Computed values

When Sc2BO (space group P-3m1) is calculated with r2SCAN (remark: the crystal is unstable), the energy given off on taking up solid Mg is 0.34 eV per Mg atom.